First-principles data

With DFT-r2SCAN, we obtain for orthorhombic Ca2Cu2In (Cmmm) a principal component of the electric field gradient at the calcium site of -0.67 ×10²¹ V/m², a η of the EFG at Ca of 0.06, a magnitude of the Ca quadrupole coupling constant of 0.658 MHz, a frequency of the uppermost Ca NQR line of 0.141 MHz, a principal component of the electric field gradient at the copper site of 5.25 ×10²¹ V/m² and a η of the EFG at Cu of 0.48.
Calculations on Ba2Au6Si3 (P-62m) with DFT-r2SCAN yield a principal component of the electric field gradient at the barium site of -0.54 ×10²¹ V/m², a η of the EFG at Ba of 0.00, a magnitude of the Ba quadrupole coupling constant of 3.06 MHz, a frequency of the uppermost Ba NQR line of 1.53 MHz and a principal component of the electric field gradient at the silicon site of 1.12 ×10²¹ V/m².